With AM05, we obtain for MnAu2Sn (Fm-3m) a calculated E_gap of 0.00 eV.
With DFT-r2SCAN, we obtain for PtSb2 (Pnnm) a plasma energy of 2.85 eV, an rms band velocity at the Fermi level of 6.81 ×10⁵ m/s, a ρ_0 × λ of 42.6 ×10⁻¹⁶ Ω m², a plasma frequency along the direction where it is lowest of 2.52 eV, a maximum plasma energy ħω_p of 3.22 eV and a product of resistivity and electron mean free path along the most favourable axis of 34.7 ×10⁻¹⁶ Ω m².